Computed values

crystal & space group & method & result \\
\hline
FeThBr & P3̄m1 & r²SCAN+rVV10 & energy above the convex hull 0.0 meV per atom; cohesion energy 5.10 eV/atom; D(E_F) 0.34 per eV per atom; unenhanced Sommerfeld coefficient γ 2.40 mJ/(mol K²); crystal density 7.73 g/cm^3; formation energy with SOC -0.847 eV/atom \\
Pd₈In₂P & Immm & r²SCAN & energy above the convex hull 68 meV per atom; cohesion energy 4.22 eV/atom; D(E_F) 0.37 per eV per atom; unenhanced Sommerfeld coefficient γ 9.7 mJ/(mol K²); crystal density 10.58 g/cm^3 \\
MgIr₂Al₂ & P4/mbm & r²SCAN & energy above the convex hull 50 meV per atom; cohesion energy 5.43 eV/atom; D(E_F) 0.24 per eV per atom; unenhanced Sommerfeld coefficient γ 2.85 mJ/(mol K²); crystal density 10.17 g/cm^3; formation energy with SOC -0.770 eV/atom \\
Zr₃WMn₈ & P1 & r²SCAN & energy above the convex hull 90 meV per atom; cohesion energy 4.28 eV/atom; D(E_F) 0.86 per eV per atom; unenhanced Sommerfeld coefficient γ 24.2 mJ/(mol K²); crystal density 7.87 g/cm^3; formation energy with SOC -0.037 eV/atom \\
W₂Co₃Pt₄ & C2/m & r²SCAN & energy above the convex hull 85 meV per atom; cohesion energy 6.02 eV/atom; D(E_F) 0.55 per eV per atom; unenhanced Sommerfeld coefficient γ 11.61 mJ/(mol K²); crystal density 17.63 g/cm^3; formation energy with SOC -0.135 eV/atom \\
La₄Pd₂Cu₅ & P2/m & r²SCAN & energy above the convex hull 111 meV per atom; cohesion energy 4.25 eV/atom; D(E_F) 0.63 per eV per atom; unenhanced Sommerfeld coefficient γ 16.4 mJ/(mol K²); crystal density 7.36 g/cm^3 \\
Ba₂TaAs₃ & Cmcm & r²SCAN+rVV10 & energy above the convex hull 0.0 meV per atom; cohesion energy 4.77 eV/atom; D(E_F) 0.31 per eV per atom; unenhanced Sommerfeld coefficient γ 4.44 mJ/(mol K²); crystal density 6.67 g/cm^3; formation energy with SOC -1.108 eV/atom \\
GeNbS3 & Pnma & r²SCAN+rVV10 & energy above the convex hull 103 meV per atom; cohesion energy 4.79 eV/atom; D(E_F) 0.40 per eV per atom; unenhanced Sommerfeld coefficient γ 4.65 mJ/(mol K²); crystal density 3.92 g/cm^3 \\
Fe₃NiPt₄ & Pmma & r²SCAN & energy above the convex hull 25 meV per atom; cohesion energy 5.47 eV/atom; D(E_F) 0.46 per eV per atom; unenhanced Sommerfeld coefficient γ 8.72 mJ/(mol K²); crystal density 15.24 g/cm^3; formation energy with SOC -0.285 eV/atom \\
La₈P₃S₅ & R3̄m & r²SCAN+rVV10 & energy above the convex hull 1 meV per atom; cohesion energy 6.01 eV/atom; D(E_F) 0.33 per eV per atom; unenhanced Sommerfeld coefficient γ 12.5 mJ/(mol K²); crystal density 5.41 g/cm^3 \\
YMg5Ir2 & Immm & r²SCAN & energy above the convex hull 68 meV per atom; cohesion energy 3.75 eV/atom; D(E_F) 0.37 per eV per atom; unenhanced Sommerfeld coefficient γ 6.88 mJ/(mol K²); crystal density 6.05 g/cm^3; formation energy with SOC -0.369 eV/atom \\
NiRh₆Pt & P4/mmm & r²SCAN & energy above the convex hull 45 meV per atom; cohesion energy 5.36 eV/atom; D(E_F) 1.18 per eV per atom; unenhanced Sommerfeld coefficient γ 22.16 mJ/(mol K²); crystal density 13.23 g/cm^3; formation energy with SOC 0.008 eV/atom \\
FeRh9Zn2 & P4/mmm & r²SCAN & energy above the convex hull 80 meV per atom; cohesion energy 4.84 eV/atom; D(E_F) 1.00 per eV per atom; unenhanced Sommerfeld coefficient γ 28.2 mJ/(mol K²); crystal density 11.33 g/cm^3 \\
Fe₃NiP₄ & Pm & r²SCAN & energy above the convex hull 32 meV per atom; cohesion energy 4.45 eV/atom; D(E_F) 0.26 per eV per atom; unenhanced Sommerfeld coefficient γ 4.96 mJ/(mol K²); crystal density 6.29 g/cm^3 \\
CePa₂Pu₃P₆ & C2/m & r²SCAN & energy above the convex hull 2 meV per atom; cohesion energy 5.46 eV/atom; D(E_F) 0.55 per eV per atom; unenhanced Sommerfeld coefficient γ 15.5 mJ/(mol K²); crystal density 9.04 g/cm^3 \\
TiMnIrSn & F4̄3m & r²SCAN & energy above the convex hull 126 meV per atom; cohesion energy 5.00 eV/atom; D(E_F) 0.46 per eV per atom; unenhanced Sommerfeld coefficient γ 4.36 mJ/(mol K²); crystal density 10.79 g/cm^3; formation energy with SOC -0.420 eV/atom \\